tetragonal HfO2(101)/HfS2 monolayer junction by r2SCAN+rVV10 (remark: an idealized interface; this method failed its lab check) -> ion-clamped inverse interfacial capacitance Ci⁻¹ 6.2 m²/F, EOT adder in the frozen-ion approximation 2.1 Å